{"formula": "HfCo2NiO6", "sg": "R3, rhombohedral", "case": "(0001) in-plane biaxial strain of +0.8%", "xc": "PBEsol", "remark": "doubtful", "theoretical band gap [eV]": 0.33}
{"formula": "ZnNaCsCl4", "sg": "P21/m, monoclinic", "xc": "HSE06", "theoretical band gap [eV]": 5.98}